First-principles data

K2MoO4 (C2/m), (001) surface by r²SCAN+rVV10 → surface ionisation energy 6.89 eV
orthorhombic Ge1 Mn1 O4 (#65), (110) slab, O termination above Ge, from the bulk band edges by HSE06 → surface ionisation energy 9.27 eV
monoclinic Cu4 Gd4 Rb2 S9 (#12), (001) slab, S termination above Gd, from the bulk band edges by r2SCAN → surface ionisation energy 5.04 eV
rhombohedral Cd1 S2 Se1 Zn2 (#160), (11-20) slab, film 3.9 angstroms in thickness by r²SCAN+D4 → surface ionisation energy 6.35 eV
trigonal yttrium(III) fluoride (#165), (10-11) slab, F termination above half a plane of F, half a plane of F and Y, from the bulk band edges by HSE06 → surface ionisation energy 10.63 eV
GaAl4P5 (Imm2), (010) surface, ending in AlP over AlP and GaP, from the bulk band edges by r2SCAN → surface ionisation energy 5.85 eV
cubic F6 K2 Mo1 Na1 (#225), (210) slab, half a plane of K2F2 termination above NaMoF4, from the bulk band edges by r²SCAN+U → surface ionisation energy 4.28 eV
orthorhombic Ba1 Se4 Sn1 Sr1 (#40), (010) slab, half a plane of Ba termination above Se, from the bulk band edges by HSE06 → surface ionisation energy 4.85 eV